DFT results

Compound	Symmetry	Method	Remark	Total magnetic moment per formula unit [μB]
NaSr2RuO6	P21/c	GGA-PBE	-	1.0
silver vanadium oxide Ag$_{7}$V$_{18}$O$_{48}$	P1	r2SCAN+U	the magnetic order is undecided	1.00